Task: estimate the LDA result for Pt4HfYGe2 (#187).
Answer: conventional cell volume (Z = 1) 137.8 Å³

Q: What does rVV10 give for C6H2B2Cl2Se4 (#2)?
A: The conventional cell volume is 298.6 Å³ and the number of atoms in the cell is 16.

Q: What does HSE06 give for Y6ScGaN8 (P2/m)?
A: The conventional cell volume is 215.8 Å³, the number of formula units Z is 1 and the volume per atom is 13.48 Å³.

Q: What does optB88-vdW give for Sn2P2Se6 (#14)?
A: The conventional cell volume is 524.4 Å³ and the number of atoms in the cell is 20.

Task: estimate the BEEF-vdW result for SnHgAgCuS4 (#82).
Answer: conventional cell volume (Z = 2) 388.5 Å³

Q: What does HSEsol give for Lu2Ba3H2O5 (#129)?
A: The conventional cell volume is 403.9 Å³ and the number of formula units Z is 2.

Q: What does rev-vdW-DF2 give for PtSnNbS6 (#156)?
A: The conventional cell volume is 183.6 Å³ and the number of atoms in the cell is 9.

Task: estimate the PBEsol result for AgLa2As2O (#12).
Answer: conventional cell volume (24 atoms) 518.5 Å³ and volume per atom 21.60 Å³

Task: estimate the PET-OMAD-S (machine-learned potential) result for Pd3ScMg2 (#123).
Answer: conventional cell volume (Z = 1) 97.37 Å³ and volume per atom 16.23 Å³

Task: estimate the PBE result for IrOsTaZr (#63).
Answer: conventional cell volume 280.6 Å³ and number of atoms in the cell 16

Task: estimate the r²SCAN+D3(BJ)-ATM result for Si2GeN4 (#74).
Answer: conventional cell volume (28 atoms) 244.7 Å³

Q: What does r²SCAN+rVV10 give for TaOI3 (#11)?
A: The conventional cell volume is 342.4 Å³, the number of formula units Z is 2 and the volume per atom is 34.24 Å³.

Task: estimate the PBEsol result for Sn4Ni3 (#12).
Answer: conventional cell volume 244.6 Å³ and number of formula units Z 2

Q: What does MACE-MPA-0 (machine-learned potential) give for Zn3Mg2SSe4 (#8)?
A: The conventional cell volume is 486.5 Å³, the number of formula units Z is 2 and the volume per atom is 24.32 Å³.

Task: estimate the PET-OMat-S (machine-learned potential) result for Rh2ScYbTe2 (#115).
Answer: conventional cell volume (Z = 1) 130.3 Å³ and volume per atom 21.72 Å³

Q: What does PET-OMat-S (machine-learned potential) give for Cd8S3SeTe4 (#156)?
A: The conventional cell volume is 504.8 Å³ and the number of atoms in the cell is 16.

Q: What does rev-vdW-DF2 give for MgO (#123)?
A: The conventional cell volume (Z = 1) is 32.15 Å³ and the volume per atom is 16.07 Å³.

Task: estimate the r²SCAN result for TiNi2Pd3 (Cmmm).
Answer: conventional cell volume (12 atoms) 161.4 Å³

Q: What does PBE give for YTaP2Cl2 (R-3m)?
A: The conventional cell volume (hexagonal axes, Z = 3) is 395.2 Å³ and the volume per atom is 21.95 Å³.

Q: What does r²SCAN give for TaSrSO7 (#12)?
A: The conventional cell volume (80 atoms) is 1025 Å³ and the volume per atom is 12.81 Å³.

Task: estimate the r²SCAN+rVV10 result for ZrAs2Se5 (P-1).
Answer: conventional cell volume (Z = 4) 884.8 Å³

Q: What does HSE06+D3 give for Al4P6S18 (#5)?
A: The conventional cell volume is 1091 Å³, the number of atoms in the cell is 56 and the volume per atom is 19.48 Å³.

Q: What does HSE06+D3 give for C4H12Br4CuN2 (C2/c)?
A: The conventional cell volume (92 atoms) is 1144 Å³ and the volume per atom is 12.44 Å³.

Q: What does PBE give for Be5S4Te (#119)?
A: The conventional cell volume is 320.1 Å³, the number of atoms in the cell is 20 and the volume per atom is 16.00 Å³.